Calculated properties

compound	space group	theory	result
triclinic KBiI3O10H	P-1	r2SCAN meta-GGA	electrons per atom (filled shells, K 3p) 6.0; band centre from the valence band top (filled shells, K 3p) -11.05 eV; electrons per atom (filled shells, Bi 6s) 1.8; band centre from the valence band top (filled shells, Bi 6s) -7.69 eV; electrons per atom (filled shells, Bi 6p) 1.2; band centre from the valence band top (filled shells, Bi 6p) -4.02 eV
RaBi2Nb2O9	Fmm2	r2SCAN meta-GGA	electrons per atom (filled shells, O 2p) 5.0; band centre from the valence band top (filled shells, O 2p) -2.16 eV
ilmenite-type ZnSiO3	R-3	r2SCAN meta-GGA	electrons per atom (filled shells, Zn 3d) 9.9; band centre from the valence band top (filled shells, Zn 3d) -4.04 eV; electrons per atom (filled shells, Si 3p) 0.9; band centre from the valence band top (filled shells, Si 3p) -4.90 eV; electrons per atom (filled shells, O 2p) 5.2; band centre from the valence band top (filled shells, O 2p) -3.01 eV
trigonal VBiTlCl6	P-31c	r2SCAN+U+rVV10	electrons per atom (filled shells, Tl 6s) 2.0; band centre from the valence band top (filled shells, Tl 6s) -4.21 eV; electrons per atom (filled shells, Tl 6p) 0.7; electrons per atom (filled shells, Bi 6s) 2.0; band centre from the valence band top (filled shells, Bi 6s) -10.50 eV; electrons per atom (filled shells, Bi 6p) 1.8
tetragonal InRuNi2B	P4/mmm	r2SCAN meta-GGA	electrons per atom (filled shells, Ni 3d) 8.8; band centre from the Fermi level (filled shells, Ni 3d) -1.87 eV; electrons per atom (filled shells, Ru 4d) 7.4; band centre from the Fermi level (filled shells, Ru 4d) -2.64 eV; electrons per atom (filled shells, In 5s) 1.1; band centre from the Fermi level (filled shells, In 5s) -6.49 eV
monoclinic Ga3W2Zr4C3	C2/c	r2SCAN meta-GGA	electrons per atom (filled shells, Zr 4d) 3.0; band centre from the Fermi level (filled shells, Zr 4d) -3.16 eV; electrons per atom (filled shells, W 5d) 4.8; band centre from the Fermi level (filled shells, W 5d) -3.50 eV; electrons per atom (filled shells, Ga 4s) 1.1; band centre from the Fermi level (filled shells, Ga 4s) -6.71 eV
rhombohedral ZnPt2PdSc4	R-3m	r2SCAN meta-GGA	electrons per atom (filled shells, Zn 3d) 9.9; band centre from the Fermi level (filled shells, Zn 3d) -7.55 eV
CeCd(PO4)2	I-4m2	r2SCAN meta-GGA	electrons per atom (filled shells, P 3p) 1.0; band centre from the valence band top (filled shells, P 3p) -4.78 eV; electrons per atom (filled shells, O 2p) 4.9; band centre from the valence band top (filled shells, O 2p) -2.51 eV
orthorhombic PtNi2Si	Fmmm	r2SCAN meta-GGA	electrons per atom (filled shells, Ni 3d) 8.9; band centre from the Fermi level (filled shells, Ni 3d) -1.91 eV; electrons per atom (filled shells, Pt 5d) 9.0; band centre from the Fermi level (filled shells, Pt 5d) -4.49 eV; electrons per atom (filled shells, Si 3p) 2.9; band centre from the Fermi level (filled shells, Si 3p) -5.37 eV
monoclinic Pt2IrRh4Ni2	C2/m	r2SCAN meta-GGA	electrons per atom (filled shells, Pt 5d) 8.9; band centre from the Fermi level (filled shells, Pt 5d) -3.89 eV
triclinic GaInCdTeSe3	P1	r2SCAN+rVV10	electrons per atom (filled shells, Se 4p) 4.6; band centre from the valence band top (filled shells, Se 4p) -2.20 eV
C7H14NNaO9P2	P-1	r2SCAN+rVV10	electrons per atom (filled shells, C 2p) 2.9; band centre from the valence band top (filled shells, C 2p) -4.77 eV; electrons per atom (filled shells, P 3p) 1.4; band centre from the valence band top (filled shells, P 3p) -5.01 eV; electrons per atom (filled shells, O 2p) 5.0; band centre from the valence band top (filled shells, O 2p) -2.81 eV
C18H14Cl2N2Pt	C2/c	r2SCAN+rVV10	electrons per atom (filled shells, C 2p) 2.8; band centre from the valence band top (filled shells, C 2p) -5.33 eV; electrons per atom (filled shells, Cl 3p) 5.5; band centre from the valence band top (filled shells, Cl 3p) -2.23 eV
hexagonal Ga3PdNb2	P63/mmc	r2SCAN meta-GGA	electrons per atom (filled shells, Nb 4d) 4.3; band centre from the Fermi level (filled shells, Nb 4d) -1.91 eV; electrons per atom (filled shells, Pd 4d) 9.2; band centre from the Fermi level (filled shells, Pd 4d) -4.05 eV; electrons per atom (filled shells, Ga 4s) 0.9; band centre from the Fermi level (filled shells, Ga 4s) -7.67 eV
SrCaCr(PO4)2	P-1	r2SCAN+U	electrons per atom (filled shells, Cr 3d) 4.4; band centre from the valence band top (filled shells, Cr 3d) -1.32 eV; electrons per atom (filled shells, P 3p) 1.0; band centre from the valence band top (filled shells, P 3p) -6.71 eV; electrons per atom (filled shells, O 2p) 5.1; band centre from the valence band top (filled shells, O 2p) -4.43 eV
monoclinic In5TlS6	P21/m	r2SCAN+rVV10	electrons per atom (filled shells, S 3p) 4.6; band centre from the valence band top (filled shells, S 3p) -2.85 eV